r²SCAN predicts that CaY2Rh3 (P4/mmm) has an ε″ (interband, 3 eV) of 8.2 and an ε″ (interband, 5 eV) of 9.7.
r²SCAN gives NiPdBi2 (P-3m1) an ε″ (interband, 0.5 eV) of 61, an ε″ (interband, 0.75 eV) of 63, an ε″ (interband, 1 eV) of 48, an ε″ (interband, 1.25 eV) of 32, an ε″ (interband, 1.5 eV) of 25 and an ε″ (interband, 2 eV) of 18.
r²SCAN+rVV10 gives BiSn4Te2Se (P2/m) an ε″ (interband, 0.5 eV) of 26, an ε″ (interband, 0.75 eV) of 17, an ε″ (interband, 1 eV) of 34, an ε″ (interband, 1.25 eV) of 73, an ε″ (interband, 1.5 eV) of 67 and an ε″ (interband, 2 eV) of 35.
r²SCAN predicts that Mg2PdPt (Fm-3m) has an ε″ (interband, 0.5 eV) of 44, an ε″ (interband, 0.75 eV) of 39, an ε″ (interband, 1 eV) of 13, an ε″ (interband, 1.25 eV) of 10, an ε″ (interband, 1.5 eV) of 11 and an ε″ (interband, 2 eV) of 11.
r²SCAN predicts that TiCuB (Cmcm) has an ε″ (interband, 0.5 eV) of 18, an ε″ (interband, 0.75 eV) of 17, an ε″ (interband, 1 eV) of 19, an ε″ (interband, 1.25 eV) of 23, an ε″ (interband, 1.5 eV) of 22 and an ε″ (interband, 2 eV) of 20.
r²SCAN gives TaFeIr2 (P4/mmm) an ε″ (interband, 3 eV) of 32 and an ε″ (interband, 5 eV) of 12.
r²SCAN predicts that Sr2Au5Ga2 (P4/mmm) has an ε″ (interband, 3 eV) of 8.7 and an ε″ (interband, 5 eV) of 4.2.
r²SCAN gives MoRh3Ga2 (P4/mmm) an ε″ (interband, 3 eV) of 19 and an ε″ (interband, 5 eV) of 8.2.